diamond-cubic Ge [Fd-3m], Sb on Ge's site | HSE06 (remark: further charges may be stable) | trap level Et − Ev (+1/0): 0.77 eV | trap depth Ec − Et (+1/0): 0.00 eV [measured: Ge (Fd-3m): defect level below the conduction band = 9.6 meV (for Sb, donor, approximate), defect level below the conduction band = 0.0097 eV (for Sb, donor, substitutional)]
Mg2Si2AsP3 [#5], vanadium substituting for Mg | r2SCAN with HSE06 band edges | trap level Et − Ev (+1/0): 0.98 eV | trap depth Ec − Et (+1/0): 0.96 eV
AlIn3Sb4 [#215], C substituting for Sb | HSE06 | trap level Et − Ev (0/−1): 0.03 eV | trap depth Ec − Et (0/−1): 0.81 eV
Ag2CdSiSe2S2 [C2], N on S's site | r2SCAN with HSE06 band edges | trap level Et − Ev (0/−1): 0.67 eV | trap depth Ec − Et (0/−1): 1.04 eV